First-principles data

r2SCAN meta-GGA gives interstitial Cu in amorphous Si3N4 (mean over sites) (remark: the same calculation in HSE06 failed its lab check in oxides; a learned potential made the glass) a (2+/+) CTL above the VBM of -0.41 eV, a (+/0) CTL above the VBM of 2.01 eV, a (0/-) CTL above the VBM of 1.80 eV and a (+/-) CTL above the VBM of 1.91 eV.
HSE06 hybrid DFT gives Ga on Zn's site in ZnGa2S4 (space group P-42m) (remark: further charges may be stable) a (+/0) CTL above the VBM of 3.13 eV and a (+/0) CTL below the CBM of 0.04 eV.
r2SCAN with HSE06 band edges gives substitutional S on the N site (S(N)) in VBa2N3 (space group #64) (site 8f at 0 0.1 0.37) (remark: further charges may be stable) a (+/0) CTL above the VBM of 1.99 eV and a (+/0) CTL below the CBM of 0.42 eV.
HSE06 hybrid DFT predicts that interstitial H (H(i)) in Y4C7 (space group #14) has a (+/0) CTL above the VBM of 0.32 eV and a (+/0) CTL below the CBM of 0.00 eV.
HSE06 hybrid DFT predicts that substitutional N on the S site (N(S)) in CuY3SiS7 (space group #173) (site 6c at 0.11 0.58 0.74) has a (+/-) CTL above the VBM of 0.59 eV and a (+/-) CTL below the CBM of 2.16 eV.
DD-RSH-CAM predicts that interstitial H (H(i)) in Mg2CaAs2 (space group #164) has a (+/-) CTL above the VBM of 1.10 eV and a (+/-) CTL below the CBM of 1.01 eV.
HSE06 hybrid DFT gives Y on La's site in amorphous La2O3 (mean over sites) (remark: this method failed its lab check; a learned potential made the glass; the carrier often lies away from the defect) a (0/-) CTL above the VBM of 4.21 eV and a (0/-) CTL below the CBM of 0.54 eV.
HSE06 hybrid DFT predicts that a vacant Bi site (Va(Bi)) in Bi2Mg2Sr (space group #164) has a (+/0) CTL above the VBM of 0.99 eV and a (+/0) CTL below the CBM of 0.14 eV.
DD-RSH-CAM gives substitutional C on the O site (C(O)) in A-type dysprosium sesquioxide (site 1a at 0 0 0) (remark: further charges may be stable; 4f levels left out) a (0/-) CTL above the VBM of 3.66 eV, a (0/-) CTL below the CBM of 3.30 eV, a (-/2-) CTL above the VBM of 4.37 eV and a (-/2-) CTL below the CBM of 2.58 eV.
r2SCAN with HSE06 band edges gives C on O's site in Al2O3 (space group Pna21) (site 4a at 0.02 0.82 0.13) a (4+/3+) CTL above the VBM of 1.73 eV, a (4+/3+) CTL below the CBM of 5.27 eV, a (3+/2+) CTL above the VBM of 2.33 eV, a (3+/2+) CTL below the CBM of 4.67 eV, a (2+/+) CTL above the VBM of 2.40 eV and a (2+/+) CTL below the CBM of 4.60 eV.
r2SCAN meta-GGA gives substitutional Pt on the Zr site (Pt(Zr)) in a-Zr33.33O66.67 (at.%) (mean over sites) (remark: the same calculation in HSE06 failed its lab check; a learned potential made the glass) a (+/0) CTL above the VBM of 0.44 eV, a (0/-) CTL above the VBM of 1.93 eV, a (-/2-) CTL above the VBM of 1.83 eV, a (2-/3-) CTL above the VBM of 3.53 eV, a (3-/4-) CTL above the VBM of 3.00 eV and a (0/2-) CTL above the VBM of 1.88 eV.
r2SCAN with HSE06 band edges predicts that a Cu-on-Ge antisite defect (Cu(Ge)) in Cu2BaGeS4 (space group #152) has a (2-/3-) CTL above the VBM of 2.27 eV and a (2-/3-) CTL below the CBM of 0.12 eV.
DD-RSH-CAM predicts that a Si interstitial (Si(i)) in Al2SiO5 (space group #58) has a (0/-) CTL above the VBM of 6.90 eV, a (0/-) CTL below the CBM of 2.50 eV, a (-/2-) CTL above the VBM of 7.58 eV, a (-/2-) CTL below the CBM of 1.82 eV, a (2-/3-) CTL above the VBM of 8.71 eV and a (2-/3-) CTL below the CBM of 0.68 eV.
HSE06 hybrid DFT gives a Na interstitial (Na(i)) in AgNa3O2 (space group #72) a (+/0) CTL above the VBM of 2.08 eV and a (+/0) CTL below the CBM of 0.20 eV.
DD-RSH-CAM gives a Cd-on-Mg antisite defect (Cd(Mg)) in ordered Mg0.25Cd0.75O (space group #215) (remark: further charges may be stable) a (2+/0) CTL above the VBM of 0.48 eV and a (2+/0) CTL below the CBM of 2.29 eV.
r2SCAN meta-GGA gives the H–Ba complex (H(i)–Ba(Hf)) in baddeleyite-type hafnium(IV) oxide (remark: the host may rearrange around Ba_Hf–H_i(+1)) a (+/-) CTL above the VBM of 0.63 eV.